First-principles data

1. CH3SiNO (Pnma), biaxial ε∥ = -2%, (001) plane: HSE06+BSE binding energy Eb of the lowest-energy direct exciton 2.880 eV, lowest bright exciton energy 6.144 eV, BSE refractive index at 589 nm 1.686